{"formula": "cubic HfB12(100)/orthorhombic AlGaN2(100) [wurtzite (11-20)] interface", "xc": "r²SCAN+rVV10", "remark": "this method failed a lab check: work of separation", "interfacial work of separation [J/m²]": 3.32}
{"formula": "ZrSi(210)–Ga(010) interface", "xc": "r²SCAN+rVV10", "interfacial work of separation [J/m²]": 1.94, "Wad (capped at 2γ_metal) [J/m²]": 1.94, "film–substrate separation [Å]": 1.88}